V$_3$Ru$_4$Ga (space group Pmmm) was studied in r2SCAN, where its colour CIELAB (L*) equals 83, its colour CIELAB (a*) equals -1, its colour CIELAB (b*) equals 0.00 and its colour CIELAB (C*) equals 1.
MnSn$_2$I$_6$ (space group P$\bar{3}$1m) was studied in r2SCAN with spin–orbit coupling, where its orbital moments (spins along [0 1 0.13], Mn) equals 0.020 μB.
La$_2$Se$_3$ (space group Pnma) was studied in r2SCAN+rVV10, where its elastic constant (C11) equals 119 GPa, its elastic constant (C12) equals 41.6 GPa, its elastic constant (C13) equals 50.1 GPa, its elastic constant (C22) equals 117 GPa, its elastic constant (C23) equals 45.4 GPa and its elastic constant (C33) equals 84.6 GPa.
Within r2SCAN, In6S2OSe6 (space group Imm2) is found to have a volume of 28 Å³ per atom.
ordered BaHf$_{0.5}$Ti$_{0.5}$O$_3$ (space group P4mm) was studied in r2SCAN, where its volume equals 14 Å³ per atom.
Within HSE06 with spin–orbit coupling, positive charge carriers (holes) in CaTa$_2$O$_6$ (space group C2/m) is found to have a highest power factor over relaxation time (300 K) of 16 ×10¹⁰ W/(m K² s), a highest power factor over relaxation time (600 K) of 35 ×10¹⁰ W/(m K² s) and a highest power factor over relaxation time (900 K) of 42 ×10¹⁰ W/(m K² s).
Within r2SCAN+rVV10, Cs3La2ScSe6 (space group C2/m) is found to have a mean Bader basin volume (Cs) of 37.9 Å³, a mean Bader basin volume (La) of 22.4 Å³, a mean Bader basin volume (Sc) of 11.5 Å³ and a mean Bader basin volume (Se) of 38.4 Å³.
trigonal Te (space group P3$_1$21) was studied in r2SCAN+rVV10 and r2SCAN, where its electron Frohlich coupling equals 0.065, its electron polaron binding equals 0.83 meV, its electron polaron mass equals 0.066 m_e, its hole Frohlich coupling equals 0.097, its hole polaron binding equals 1.2 meV and its hole polaron mass equals 0.14 m_e.
Mg6SeS5 (space group C2/m) (at 600 K) was studied in r2SCAN, where its lattice thermal conductivity equals 3.2 W/(m K), its isotopically pure lattice thermal conductivity equals 3.2 W/(m K), its lattice thermal conductivity in 100 nm grains equals 2.4 W/(m K), its lattice thermal diffusivity equals 1.4 mm²/s, its isochoric heat capacity equals 2.23 MJ/(m³ K) and its heat capacity weighted anharmonic linewidth percent of frequency equals 4.8.
Within r2SCAN, MnPd$_2$Cu (space group I4/mmm) is found to have a colour CIELAB (L*) of 83, a colour CIELAB (a*) of 1, a colour CIELAB (b*) of -2 and a colour CIELAB (C*) of 2.
Ca$_3$Ir$_4$Al$_7$ (space group C2/m) was studied in r2SCAN, where its interband ε2 (3 eV) equals 11 and its interband ε2 (5 eV) equals 5.8.
Within HSE06, MgLaAg$_2$ (space group R$\bar{3}$m) is found to have a lowest optical phonon at the zone centre (negative if imaginary) of 83.34 cm⁻¹.